At the hybrid DFT (HSE06) level, Co2 Ni1 Sn1 (P4/mmm) (remark: another spin order may be lower) shows a magnetic moment of 3.34 μB/formula unit.

At the r2SCAN+rVV10 level, Al2 Cl1 La2 (R-3m) shows a magnetic moment of 0.00 μB/formula unit.

At the DFT (r2SCAN) level, MgTa2S4 (C2/m) shows a magnetic moment of 0.00 μB/formula unit.

At the DFT-PBEsol level, Bi1 O3 Ru1 (Pm-3m) (remark: another spin order may be lower) shows a magnetic moment of 0.86 μB/formula unit.

According to TASK, Ga1 Mn1 Sn1 (I4mm) (remark: not the ground state) has a magnetic moment of 3.07 μB/formula unit.

According to DFT (r2SCAN), RbKRuF6 (P312) has a magnetic moment of 2.00 μB/formula unit.

According to r2SCAN+rVV10, KCe(BO3)(TeO3) (R3) has a magnetic moment of 0.00 μB/formula unit.

At the r2SCAN+rVV10 level, MnNbOF5·4H2O (P21) shows a magnetic moment of 0.00 μB/formula unit.